Computed values

crystal  symmetry  method  total magnetic moment per atom [μ_B/atom]
lead metagermanate  R3̄  r2SCAN+rVV10  0.0
CrB-type vanadium monoboride  Cmcm  DFT (r2SCAN)  0.0
(PH4)(HS)  P4/nmm  r2SCAN+rVV10  0.0
Ti-Nb-Co-Al compound TiNbCoAl₃  Amm2  DFT (r2SCAN)  0.3
hexagonal barium titanium selenide  -  r2SCAN+rVV10  0.0
WMnICl₄  C2  r2SCAN+U  0.0
BeInGaF4  Pnma  DFT (r2SCAN)  0.0
Mn(CN)2  P-43m  DFT (r2SCAN)  0.0
WC-type rhenium monocarbide  -  DFT (r2SCAN)  0.0
europium cadmium antimonide EuCdSb₂  I4/mmm  r2SCAN+rVV10  0.0
sodium yttrium sulfide  R3̄m  DFT (PBE)  0.0
MoBr2Cl  C2/c  DFT (r2SCAN)  0.0